Simulation summary

According to r2SCAN, Nb2ReB2 [P4/mbm] has a unit cell volume of 120.0 Å³, a number of formula units Z of 2 and a volume per atom of 12.00 Å³. According to optB88-vdW, lanthanum nitride [P6_3/mmc] has a unit cell volume (4 atoms) of 73.77 Å³ and a volume per atom of 18.44 Å³. At the PET-OMAD-S (machine-learned potential) level, Ga2InAs3 [P3m1] shows a unit cell volume of 147.4 Å³ and a number of atoms in the cell of 6. According to EAM (force field), Al3Ag4 [R-3m] has a unit cell volume (hexagonal axes) of 353.4 Å³ and a number of formula units Z of 3. At the BLYP level, CdAu2SiSe2Te2 [Fmm2] shows a unit cell volume (32 atoms) of 1027 Å³. At the PBEsol level, Ti2Ru2C3 [C2/m] shows a unit cell volume (14 atoms) of 154.9 Å³. At the optPBE-vdW level, Co4Mo [I4/m] shows a unit cell volume of 116.0 Å³ and a number of atoms in the cell of 10. According to PBEsol, Mg2B3 [C2/m] has a unit cell volume of 132.1 Å³ and a number of formula units Z of 2. At the r2SCAN level, InTlF6 [P2_1/m] shows a unit cell volume of 191.7 Å³ and a number of formula units Z of 2. At the EAM (force field) level, W5Al [C2/m] shows a unit cell volume of 194.9 Å³ and a number of formula units Z of 2. At the PBEsol level, ZnMgO2 [Pmc2_1] shows a unit cell volume of 94.62 Å³, a number of formula units Z of 2 and a volume per atom of 11.83 Å³. According to PBEsol, ordered CsHgBrI0.5Cl1.5 [Pm] has a unit cell volume (10 atoms) of 405.7 Å³.